## mercury titanium oxide HgTiO3 [R-3c], conduction electrons
HSE06 with spin–orbit coupling results
thermopower S with 1e+18 carriers/cm³ at 300 K: -394 μV K⁻¹
thermopower S with 1e+19 carriers/cm³ at 300 K: -205 μV K⁻¹
thermopower S with 1e+20 carriers/cm³ at 300 K: -66 μV K⁻¹

## monoclinic NbTe2 [C2/m]
r2SCAN+rVV10 results
maximum phonon wavenumber: 275 1/cm
average phonon frequency: 137 1/cm
Debye temperature from the mean phonon frequency: 263 K
max. phononic bandgap width: 23 1/cm
ZPE: 25.5 meV/atom
specific heat at constant volume at 298 K: 0.206 kJ/(kg K)

## BeS (110) (F-43m) covered by Si (111) (Fd-3m)
r2SCAN+rVV10 with HSE06 band edges results
valence band offset (Si relative to BeS): 2.15 eV
conduction band offset (Si relative to BeS): -0.816 eV

## scandium nickel silicide Sc3Ni7Si4 [C2/m]
r²SCAN results
ρλ product along the least favorable axis: 29.5 ×10⁻¹⁶ Ω m²

## cesium nickel hydride Cs2NiH5 [P4/mmm]
HSE results
G_H: 13.58 GPa
modulus of elasticity (Hill average): 33.12 GPa
elastic modulus C11: 44.38 GPa
elastic modulus C12: 1.93 GPa
elastic modulus C13: 9.73 GPa
elastic modulus C33: 47.02 GPa

## intermetallic LaAgPb2Al [I-4m2]
HSE results
computed energy gap: 0.00 eV

## SnSiGe2S4Se4 [C2/m]
r2SCAN+D3(BJ) results
K_0: 39 GPa

## barium magnesium oxide BaMgO2 [P3121]
derived from the study of a defect (r2SCAN, against HSE06's band edges), and from the study of self-trapping (r2SCAN, with the carrier's self-interaction removed) results
energy cost of replacing a hole with a proton: -0.94 eV

## lanthanum cobalt ruthenium germanide La2Co3RuGe4 [P-4m2]
PBEsol+DMFT at 600 K with a fixed double counting results
smaller of the magnetic-ion shares of the valence and conduction band edge states in DMFT, taken as 0 when no gap exists or a wide band sets it: 0.00 %

## PbFr2I2Cl2 [I4/mmm]
r2SCAN shifted to the HSE06 gap with spin–orbit coupling results
computed offset of the absorption onset above the band gap: 0.00 eV
direct absorption edge (α = 10 μm⁻¹): 3.38 eV
direct absorption coefficient at 589 nm: 0.00 per μm
ideal solar cell efficiency for a 0.5 μm thick absorber with direct absorption only: 17.5 %

## Os3Sn7 [Im-3m]
r²SCAN results
ω_p: 2.58 eV
Fermi-surface rms average of v_F: 2.92 ×10⁵ m/s
ρλ: 24.2 ×10⁻¹⁶ Ω m²

## SnTi4C2Sb [P-6m2]
r²SCAN results
EFG V_zz (Sn): -30.3 ×10²¹ V/m²
asymmetry parameter of the electric field gradient at Sn: 0.00
EFG V_zz (C): 0.14 ×10²¹ V/m²
asymmetry parameter of the electric field gradient at C: 0.00
EFG V_zz (Sb): -25.7 ×10²¹ V/m²
asymmetry parameter of the electric field gradient at Sb: 0.00